Calculated properties

Au2 Cs3 P2 Rb1 (space group Pm) by r2SCAN+rVV10 => minimum gold–phosphorus bond distance d_min 2.40 Å, minimum rubidium–phosphorus bond distance d_min 3.53 Å, minimum cesium–phosphorus bond distance d_min 3.55 Å, minimum cesium–rubidium bond distance d_min 3.63 Å
Ba1 Fr1 Se4 V1 (space group P21/m) by r2SCAN+rVV10 => minimum vanadium–selenium bond distance d_min 2.25 Å, minimum barium–selenium bond distance d_min 3.27 Å, minimum francium–selenium bond distance d_min 3.67 Å